r²SCAN+rVV10 predicts that orthorhombic perovskite BaTiO3(100) on cubic LiCl(100) has a work of separation of 0.64 J/m², a shortest distance across of 1.99 Å and an interface dipole of -0.71 eV.

DFT (r2SCAN) gives TiHfBa2O6 (Fm-3m) a density of 7.29 g/cm³, an energy above competing phases of 5 meV/atom and a cohesive energy of 6.74 eV/atom.

hybrid DFT (HSE06) predicts that the Cl–As complex (Cl_C–As_Si) in 4H-silicon carbide (P63mc) has a transition level above valence band (0/-1) of 3.11 eV and a transition level below conduction band (0/-1) of 0.03 eV.

DFT (r2SCAN) predicts that LaTc2Al2B (P4/mmm) has a field gradient Vzz (La) of -15.4 ×10²¹ V/m², a field gradient's asymmetry (La) of 0.00, a quadrupole coupling size (La) of 76.9 MHz, a highest NQR line (La) of 16.5 MHz, a field gradient Vzz (Tc) of 17.8 ×10²¹ V/m² and a field gradient's asymmetry (Tc) of 0.37.